compound, symmetry, functional, remark, result
AuCu3Pd2, #123, PBEsol, -, unit cell volume (Z = 1) 80.09 Å³
Al7As7Ga6MoNSb6, #146, r2SCAN+rVV10, -, unit cell volume (hexagonal axes) 2019 Å³; number of formula units Z 3; volume per atom 24.03 Å³
BaCo2Si, Pmmn, MACE-MPA-0 (machine-learned potential), -, unit cell volume (8 atoms) 164.0 Å³
Ag2AlSe4Sr, #23, PBEsol, -, unit cell volume 380.7 Å³; number of formula units Z 2
Au7PtTi, #44, HSE06, -, unit cell volume 309.3 Å³; number of atoms in the cell 18
Ge8MoTi2Zr, #21, PET-OMAD-S (machine-learned potential), -, unit cell volume (24 atoms) 380.3 Å³
PbAl7, R-3m, PET-MAD-S 1.6 (machine-learned potential), -, unit cell volume (hexagonal axes) 442.2 Å³; number of atoms in the cell 24; volume per atom 18.42 Å³
CuGaU, #194, PBEsol+D3(BJ)-ATM, -, unit cell volume (Z = 2) 96.86 Å³
BaGeIrO6, #149, HSE06, not the ground state, unit cell volume (9 atoms) 130.5 Å³
YAgTe2, R3m, HSE06, -, unit cell volume (hexagonal axes) 387.6 Å³; number of formula units Z 3; volume per atom 32.30 Å³
strontium titanate, #38, rigid-ion Morse (force field), doubtful, unit cell volume 120.7 Å³; number of atoms in the cell 10
rutile tin dioxide, -, PBE, -, unit cell volume (Z = 2) 77.28 Å³
Bi2HfP2Ti3, #156, LDA, -, unit cell volume 147.1 Å³; number of atoms in the cell 8; volume per atom 18.38 Å³
Li2Pt, #191, PBE, -, unit cell volume (Z = 1) 40.86 Å³; volume per atom 13.62 Å³
α-magnesium chloride, #166, PET-MAD-S 1.6+D3(BJ) (machine-learned potential), -, "unit cell volume (hexagonal axes, Z = 3) 199.2 Å³; volume per atom 22.13 Å³"
Hf2N2O, #13, PBEsol, -, unit cell volume (Z = 4) 244.8 Å³; volume per atom 12.24 Å³
MoO6V3, #146, PBEsol, -, "unit cell volume (hexagonal axes, Z = 3) 289.2 Å³"
AlCuPt, #216, PET-OMat-S (machine-learned potential), -, unit cell volume 190.5 Å³; number of formula units Z 4; volume per atom 15.88 Å³
Cu3S3TeV, #160, MS-B86bl, -, unit cell volume (hexagonal axes) 507.4 Å³; number of atoms in the cell 24
AuSe2Cl, Cmcm, r2SCAN+rVV10, -, unit cell volume 363.4 Å³; number of atoms in the cell 16
platinum digermanide, #225, r2SCAN, -, unit cell volume (12 atoms) 219.0 Å³
Sm3Mg2N5S2, P4mm, r2SCAN+rVV10, -, unit cell volume (24 atoms) 407.0 Å³
titanium dioxide, #86, r2SCAN, -, unit cell volume 426.0 Å³; number of atoms in the cell 30; volume per atom 14.20 Å³
Al3In4P7, #44, r2SCAN, -, unit cell volume 653.2 Å³; number of atoms in the cell 28